r2SCAN gives NaMnAs (P4/nmm) an average Bader volume of Na of 10.1 Å^3, an average Bader volume of Mn of 14.3 Å^3 and an average Bader volume of As of 37.0 Å^3.
r²SCAN+U gives KCoO2 (I-42d) an average Bader volume of K of 18.2 Å^3, an average Bader volume of Co of 9.9 Å^3 and an average Bader volume of O of 15.5 Å^3.
r²SCAN+rVV10 predicts that C10H12F6O6 (P2_1/c) has an average Bader volume of C of 6.0 Å^3, an average Bader volume of H of 5.4 Å^3, an average Bader volume of O of 15.2 Å^3 and an average Bader volume of F of 14.5 Å^3.
r2SCAN gives F3 O3 Ru2 (R-3) an average Bader volume of Ru of 10.6 Å^3, an average Bader volume of O of 13.1 Å^3 and an average Bader volume of F of 12.9 Å^3.
r2SCAN gives Au1 Mg1 Zn2 (Cmcm) an average Bader volume of Mg of 6.7 Å^3, an average Bader volume of Au of 28.2 Å^3 and an average Bader volume of Zn of 17.3 Å^3.
r²SCAN+rVV10 predicts that Tl4Nb2S11 (P-1) has an average Bader volume of Tl of 29.0 Å^3, an average Bader volume of Nb of 11.9 Å^3 and an average Bader volume of S of 26.5 Å^3.
r2SCAN predicts that palladium antimonide (P2_1/m) has an average Bader volume of Pd of 18.2 Å^3 and an average Bader volume of Sb of 21.5 Å^3.
r2SCAN gives CrFeB (C2/m) an average Bader volume of Cr of 9.4 Å^3, an average Bader volume of Fe of 10.4 Å^3 and an average Bader volume of B of 8.3 Å^3.
r2SCAN predicts that H6 Hg1 K2 Zn2 (P-1) has an average Bader volume of K of 22.7 Å^3, an average Bader volume of Hg of 46.1 Å^3, an average Bader volume of Zn of 16.9 Å^3 and an average Bader volume of H of 12.8 Å^3.
r2SCAN gives C3 Ta5 Ti1 (C2/m) an average Bader volume of Ti of 10.0 Å^3, an average Bader volume of Ta of 15.8 Å^3 and an average Bader volume of C of 11.8 Å^3.
r²SCAN+U predicts that CoSn(PO4)2 (P21/m) has an average Bader volume of Co of 9.8 Å^3, an average Bader volume of Sn of 10.1 Å^3, an average Bader volume of P of 2.8 Å^3 and an average Bader volume of O of 14.7 Å^3.
r2SCAN gives Ce1 Ni5 (P6/mmm) an average Bader volume of Ce of 18.1 Å^3 and an average Bader volume of Ni of 12.4 Å^3.
r2SCAN gives Ca1 La3 Zn4 (P4/mmm) an average Bader volume of Ca of 15.4 Å^3, an average Bader volume of La of 25.9 Å^3 and an average Bader volume of Zn of 28.8 Å^3.
r²SCAN+rVV10 predicts that Bi2 Nb1 (C2/m) has an average Bader volume of Nb of 17.4 Å^3 and an average Bader volume of Bi of 28.9 Å^3.
r²SCAN+rVV10 predicts that defect chalcopyrite cadmium indium selenide (I-4) has an average Bader volume of Cd of 21.9 Å^3, an average Bader volume of In of 21.0 Å^3 and an average Bader volume of Se of 34.0 Å^3.
r2SCAN predicts that Pd2Zn3 (R-3m) has an average Bader volume of Pd of 17.0 Å^3 and an average Bader volume of Zn of 12.1 Å^3.
r²SCAN+rVV10 gives LaTeCl (Pnma) an average Bader volume of La of 21.5 Å^3, an average Bader volume of Te of 38.8 Å^3 and an average Bader volume of Cl of 24.4 Å^3.
r2SCAN gives C3 Ga1 Ti2 Zr2 (P6_3/mmc) an average Bader volume of Zr of 11.4 Å^3, an average Bader volume of Ti of 9.9 Å^3, an average Bader volume of Ga of 23.6 Å^3 and an average Bader volume of C of 14.1 Å^3.
r2SCAN gives Al1 Co1 Ti1 V1 (F-43m) an average Bader volume of Ti of 10.3 Å^3, an average Bader volume of V of 13.6 Å^3, an average Bader volume of Co of 19.5 Å^3 and an average Bader volume of Al of 10.7 Å^3.
r2SCAN predicts that Mg1 N4 Sc2 Ta1 (P2/m) has an average Bader volume of Mg of 4.6 Å^3, an average Bader volume of Sc of 8.6 Å^3, an average Bader volume of Ta of 10.4 Å^3 and an average Bader volume of N of 13.5 Å^3.
r2SCAN predicts that Bi1 F3 I1 Rb1 (C2/m) has an average Bader volume of Rb of 26.9 Å^3, an average Bader volume of Bi of 19.9 Å^3, an average Bader volume of I of 50.1 Å^3 and an average Bader volume of F of 16.1 Å^3.
r²SCAN+rVV10 predicts that Li1 Pa1 Sc2 Se6 (R3) has an average Bader volume of Li of 4.0 Å^3, an average Bader volume of Sc of 10.9 Å^3, an average Bader volume of Pa of 19.9 Å^3 and an average Bader volume of Se of 34.3 Å^3.
r²SCAN+rVV10 gives CaAg3Te3 (R-3) an average Bader volume of Ag of 21.7 Å^3, an average Bader volume of Ca of 14.5 Å^3 and an average Bader volume of Te of 37.4 Å^3.
r2SCAN predicts that Sc1 Zn1 Zr2 (Immm) has an average Bader volume of Sc of 13.6 Å^3, an average Bader volume of Zr of 23.3 Å^3 and an average Bader volume of Zn of 24.9 Å^3.
r²SCAN+rVV10 predicts that C5H3CoN8NaO2 (C2/c) has an average Bader volume of Na of 8.3 Å^3, an average Bader volume of Co of 9.7 Å^3, an average Bader volume of C of 8.4 Å^3, an average Bader volume of O of 16.2 Å^3, an average Bader volume of N of 14.4 Å^3 and an average Bader volume of H of 6.1 Å^3.
r²SCAN+rVV10 predicts that Ag3 Te2 (P4mm) has an average Bader volume of Ag of 18.8 Å^3 and an average Bader volume of Te of 32.7 Å^3.
r2SCAN gives rhenium tetraphosphide (Pbca) an average Bader volume of Re of 15.9 Å^3 and an average Bader volume of P of 15.7 Å^3.
r2SCAN gives Rh1 Ru1 Zn1 Zr1 (Pmmm) an average Bader volume of Zr of 12.1 Å^3, an average Bader volume of Ru of 18.3 Å^3, an average Bader volume of Rh of 18.2 Å^3 and an average Bader volume of Zn of 12.2 Å^3.
r²SCAN+rVV10 predicts that Li1 Pa1 Rb1 S3 (Cmcm) has an average Bader volume of Rb of 27.9 Å^3, an average Bader volume of Li of 3.4 Å^3, an average Bader volume of Pa of 20.5 Å^3 and an average Bader volume of S of 34.2 Å^3.
r2SCAN gives O8 Ru1 Sr4 Ti1 (Cmmm) an average Bader volume of Sr of 16.4 Å^3, an average Bader volume of Ti of 6.7 Å^3, an average Bader volume of Ru of 10.1 Å^3 and an average Bader volume of O of 13.7 Å^3.
r2SCAN gives C2 N1 U4 (R-3m) an average Bader volume of U of 17.9 Å^3, an average Bader volume of C of 13.0 Å^3 and an average Bader volume of N of 12.0 Å^3.
r²SCAN+rVV10 gives Mg1 Sn1 Te2 (P3m1) an average Bader volume of Mg of 7.8 Å^3, an average Bader volume of Sn of 27.2 Å^3 and an average Bader volume of Te of 50.0 Å^3.